Formula	Symmetry	Functional	Result
IrMoRhV	Pmmm, No. 47	DFT (r2SCAN)	V<sub>zz</sub> at the V nucleus 1.67 ×10²¹ V/m²; electric field gradient asymmetry η at the vanadium nucleus 0.63; magnitude of the V quadrupole coupling constant 2.10 MHz; highest V NQR frequency 0.431 MHz; V<sub>zz</sub> at the Mo nucleus -1.21 ×10²¹ V/m²
Y3Ga5SnO14	P321	DFT (r2SCAN)	V<sub>zz</sub> at the Y nucleus 6.64 ×10²¹ V/m²; electric field gradient asymmetry η at the yttrium nucleus 0.94; V<sub>zz</sub> at the Sn nucleus -5.13 ×10²¹ V/m²; electric field gradient asymmetry η at the tin nucleus 0.00
Ga<sub>4</sub>Ir<sub>5</sub>Sr<sub>2</sub>	Fmmm, No. 69	DFT (r2SCAN)	V<sub>zz</sub> at the Sr nucleus -4.28 ×10²¹ V/m²; electric field gradient asymmetry η at the strontium nucleus 0.55; magnitude of the Sr quadrupole coupling constant 31.6 MHz; highest Sr NQR frequency 5.13 MHz; V<sub>zz</sub> at the Ga nucleus -11.0 ×10²¹ V/m²; electric field gradient asymmetry η at the gallium nucleus 0.69
Ca<sub>6</sub>NSeSn<sub>2</sub>	Fm-3m, No. 225	r2SCAN+rVV10	V<sub>zz</sub> at the Se nucleus 0.00 ×10²¹ V/m²
Ba<sub>4</sub>Ir<sub>3</sub>O<sub>12</sub>Sc	R-3m, No. 166	DFT (r2SCAN)	V<sub>zz</sub> at the Sc nucleus 0.75 ×10²¹ V/m²; electric field gradient asymmetry η at the scandium nucleus 0.00; magnitude of the Sc quadrupole coupling constant 4.00 MHz; highest Sc NQR frequency 0.858 MHz
Cs3Na2PuCl9	P-3m1	r2SCAN+U	V<sub>zz</sub> at the Na nucleus 0.31 ×10²¹ V/m²; electric field gradient asymmetry η at the sodium nucleus 0.00; magnitude of the Na quadrupole coupling constant 0.787 MHz; highest Na NQR frequency 0.393 MHz
F<sub>4</sub>GeSr	P4/nmm, No. 129	r2SCAN+rVV10	V<sub>zz</sub> at the Sr nucleus 1.70 ×10²¹ V/m²; electric field gradient asymmetry η at the strontium nucleus 0.00; magnitude of the Sr quadrupole coupling constant 12.6 MHz; highest Sr NQR frequency 2.09 MHz; V<sub>zz</sub> at the Ge nucleus -18.9 ×10²¹ V/m²; electric field gradient asymmetry η at the germanium nucleus 0.00
As<sub>4</sub>Ba<sub>3</sub>Sb<sub>2</sub>Sr<sub>3</sub>	P-62m, No. 189	r2SCAN+rVV10	V<sub>zz</sub> at the As nucleus 31.7 ×10²¹ V/m²; electric field gradient asymmetry η at the arsenic nucleus 0.00; magnitude of the As quadrupole coupling constant 238 MHz; highest As NQR frequency 119 MHz
Cs<sub>4</sub>HITe	I4mm, No. 107	r2SCAN+rVV10	V<sub>zz</sub> at the I nucleus -1.69 ×10²¹ V/m²; electric field gradient asymmetry η at the iodine nucleus 0.00; magnitude of the I quadrupole coupling constant 28.1 MHz; highest I NQR frequency 8.43 MHz
CH<sub>6</sub>GeI<sub>3</sub>N<sub>3</sub>	P2<sub>1</sub>/c, No. 14	r2SCAN+rVV10	V<sub>zz</sub> at the Ge nucleus 2.54 ×10²¹ V/m²; electric field gradient asymmetry η at the germanium nucleus 0.28; magnitude of the Ge quadrupole coupling constant 12.0 MHz; highest Ge NQR frequency 1.99 MHz; V<sub>zz</sub> at the C nucleus 2.70 ×10²¹ V/m²; electric field gradient asymmetry η at the carbon nucleus 0.02
Ba<sub>2</sub>InNpS<sub>6</sub>	P2<sub>1</sub>/c, No. 14	r2SCAN+rVV10	V<sub>zz</sub> at the Ba nucleus -4.09 ×10²¹ V/m²; electric field gradient asymmetry η at the barium nucleus 0.85; magnitude of the Ba quadrupole coupling constant 23.4 MHz; highest Ba NQR frequency 13.0 MHz; V<sub>zz</sub> at the In nucleus 1.92 ×10²¹ V/m²; electric field gradient asymmetry η at the indium nucleus 0.36
Ag<sub>2</sub>BaTe<sub>2</sub>	P-3m1, No. 164	r2SCAN+rVV10	V<sub>zz</sub> at the Te nucleus -4.61 ×10²¹ V/m²; electric field gradient asymmetry η at the tellurium nucleus 0.00
MoO<sub>4</sub>Y	C2/c, No. 15	r2SCAN+U	V<sub>zz</sub> at the Y nucleus -3.91 ×10²¹ V/m²; electric field gradient asymmetry η at the yttrium nucleus 0.92; V<sub>zz</sub> at the Mo nucleus 2.58 ×10²¹ V/m²; electric field gradient asymmetry η at the molybdenum nucleus 0.64; magnitude of the Mo quadrupole coupling constant 1.37 MHz; highest Mo NQR frequency 0.386 MHz
C<sub>16</sub>H<sub>12</sub>Br<sub>2</sub>N<sub>4</sub>Zn	P-1, No. 2	r2SCAN+rVV10	V<sub>zz</sub> at the Zn nucleus -1.91 ×10²¹ V/m²; electric field gradient asymmetry η at the zinc nucleus 0.90; magnitude of the Zn quadrupole coupling constant 5.63 MHz; highest Zn NQR frequency 1.51 MHz
RhScY<sub>3</sub>	C2/m, No. 12	DFT (r2SCAN)	V<sub>zz</sub> at the Sc nucleus 2.32 ×10²¹ V/m²; electric field gradient asymmetry η at the scandium nucleus 0.68; magnitude of the Sc quadrupole coupling constant 12.4 MHz; highest Sc NQR frequency 2.52 MHz; V<sub>zz</sub> at the Rh nucleus -25.4 ×10²¹ V/m²; electric field gradient asymmetry η at the rhodium nucleus 0.12
MgAl2VO6	P1	r2SCAN+U	V<sub>zz</sub> at the Mg nucleus 1.24 ×10²¹ V/m²; electric field gradient asymmetry η at the magnesium nucleus 0.18; magnitude of the Mg quadrupole coupling constant 5.98 MHz; highest Mg NQR frequency 1.78 MHz; V<sub>zz</sub> at the V nucleus 7.52 ×10²¹ V/m²; electric field gradient asymmetry η at the vanadium nucleus 0.09
K<sub>2</sub>N<sub>2</sub>Rh	P-3m1, No. 164	DFT (r2SCAN)	V<sub>zz</sub> at the N nucleus 0.53 ×10²¹ V/m²; electric field gradient asymmetry η at the nitrogen nucleus 0.00; magnitude of the N quadrupole coupling constant 0.260 MHz; highest N NQR frequency 0.195 MHz
AlLi<sub>5</sub>O<sub>8</sub>Si<sub>2</sub>	C2, No. 5	DFT (r2SCAN)	V<sub>zz</sub> at the Al nucleus 1.16 ×10²¹ V/m²; electric field gradient asymmetry η at the aluminum nucleus 0.22; magnitude of the Al quadrupole coupling constant 4.11 MHz; highest Al NQR frequency 1.22 MHz; V<sub>zz</sub> at the Si nucleus -3.76 ×10²¹ V/m²; electric field gradient asymmetry η at the silicon nucleus 0.63
InMnNNi<sub>2</sub>	P4/mmm, No. 123	DFT (r2SCAN)	V<sub>zz</sub> at the N nucleus -3.12 ×10²¹ V/m²; electric field gradient asymmetry η at the nitrogen nucleus 0.00; magnitude of the N quadrupole coupling constant 1.54 MHz; highest N NQR frequency 1.16 MHz
MgPd<sub>5</sub>Te	P4/mmm, No. 123	DFT (r2SCAN)	V<sub>zz</sub> at the Mg nucleus 0.00 ×10²¹ V/m²
Al<sub>2</sub>HfNi<sub>4</sub>Zr	P-6m2, No. 187	DFT (r2SCAN)	V<sub>zz</sub> at the Hf nucleus -17.4 ×10²¹ V/m²; electric field gradient asymmetry η at the hafnium nucleus 0.00; magnitude of the Hf quadrupole coupling constant 1421 MHz; highest Hf NQR frequency 304 MHz; V<sub>zz</sub> at the Zr nucleus -6.83 ×10²¹ V/m²; electric field gradient asymmetry η at the zirconium nucleus 0.00
wolframite-type GaO<sub>4</sub>Ta	-	DFT (r2SCAN)	V<sub>zz</sub> at the Ga nucleus 1.48 ×10²¹ V/m²; electric field gradient asymmetry η at the gallium nucleus 0.63; magnitude of the Ga quadrupole coupling constant 6.12 MHz; highest Ga NQR frequency 3.26 MHz; V<sub>zz</sub> at the Ta nucleus 19.8 ×10²¹ V/m²; electric field gradient asymmetry η at the tantalum nucleus 0.33
InIr<sub>5</sub>Mg<sub>2</sub>Si<sub>2</sub>	P4/mbm, No. 127	DFT (r2SCAN)	V<sub>zz</sub> at the Mg nucleus 0.68 ×10²¹ V/m²; electric field gradient asymmetry η at the magnesium nucleus 0.87; magnitude of the Mg quadrupole coupling constant 3.27 MHz; highest Mg NQR frequency 0.884 MHz; V<sub>zz</sub> at the In nucleus 2.39 ×10²¹ V/m²; electric field gradient asymmetry η at the indium nucleus 0.00
Pd<sub>4</sub>ScYZn<sub>2</sub>	R-3m, No. 166	DFT (r2SCAN)	V<sub>zz</sub> at the Y nucleus -5.94 ×10²¹ V/m²; electric field gradient asymmetry η at the yttrium nucleus 0.00; V<sub>zz</sub> at the Sc nucleus -1.35 ×10²¹ V/m²; electric field gradient asymmetry η at the scandium nucleus 0.00; magnitude of the Sc quadrupole coupling constant 7.17 MHz; highest Sc NQR frequency 1.54 MHz